Simulation summary

La<sub>3</sub>Ag<sub>3</sub>Bi<sub>4</sub> (I-43d), temperature: 300 by r²SCAN => lattice thermal conductivity along [001] at 300 K obtained by solving the BTE with r2SCAN force constants 1.45 W/(m K)
Ga<sub>4</sub>GeO<sub>4</sub> (I-4), temperature: 300 by r²SCAN => lattice thermal conductivity along [001] at 300 K obtained by solving the BTE with r2SCAN force constants 17.46 W/(m K)
Ba<sub>2</sub>ZnTeO<sub>6</sub> (C2/m), temperature: 300 by r²SCAN => lattice thermal conductivity along [001] at 300 K obtained by solving the BTE with r2SCAN force constants 1.16 W/(m K)